Calculated properties

According to r2SCAN+SOC, free holes in GaInAg$_2$Te$_4$ in I$\bar{4}$ (remark: The undoped crystal's own electrons and holes change the coefficient by 10 μV/K or more up to 10¹⁸ per cm³ at 600 K and up to 10¹⁹ at 900 K, and the second set's often at heavier doping and lower temperature too. Those values hang on the gap, and on giving electrons and holes the same relaxation time. r2SCAN usually makes a gap too narrow. HSE06 gives these bands a gap of 0.93 eV) has a Seebeck coefficient at 600 K (doping 1e+18 per cm³) of 529 μV/K, a Seebeck coefficient at 600 K (doping 1e+19 per cm³) of 350 μV/K, a Seebeck coefficient at 600 K (doping 1e+20 per cm³) of 176 μV/K and a Seebeck coefficient at 600 K (doping 1e+21 per cm³) of 64 μV/K.